Computed values

* orthorhombic InV₂O₅ (No. 63): DFT-r2SCAN minimum plasma frequency over polarization directions 0.30 eV, principal plasma energy ratio ħω_p,mid/ħω_p,max 0.13, flat-surface absorptance averaged over the solar spectrum 81 %, daylight transmittance at a film thickness of 10 nm 90 %, plasmonic FOM (−Re ε/Im ε) at 633 nm 0.00, power reflection coefficient at 633 nm 11 %
* tetragonal Ca₅BiO₅ (No. 123): DFT-r2SCAN minimum plasma frequency over polarization directions 0.19 eV, principal plasma energy ratio ħω_p,mid/ħω_p,max 1, flat-surface absorptance averaged over the solar spectrum 39 %, daylight transmittance at a film thickness of 10 nm 97 %, plasmonic FOM (−Re ε/Im ε) at 633 nm 1.46, power reflection coefficient at 633 nm 68 %
* monoclinic SrCaVMoO₆ (No. 4), wavelength: 633, thickness: 10: DFT-r2SCAN minimum plasma frequency over polarization directions 0.06 eV, principal plasma energy ratio ħω_p,mid/ħω_p,max 0.94, transparency bandwidth above the lowest plasmon energy 1.78 eV, power reflection coefficient at 633 nm 64 %, plasmonic FOM (−Re ε/Im ε) at 633 nm 2.52, lightness index L* 36